Calculated properties

When the K₀.₅Ag₀.₅Nb₀.₅Sb₀.₅O₃/KNbO₃ heterojunction, (001) orientation, at the in-plane lattice constant of KNbO₃ is calculated with a dielectric-dependent hybrid + spin-orbit coupling, the valence-band edge of K₀.₅Ag₀.₅Nb₀.₅Sb₀.₅O₃ above that of KNbO₃ is -0.116 eV, the calculated band gap Eg of K₀.₅Ag₀.₅Nb₀.₅Sb₀.₅O₃ is 4.132 eV and the calculated band gap Eg of KNbO₃ is 2.889 eV.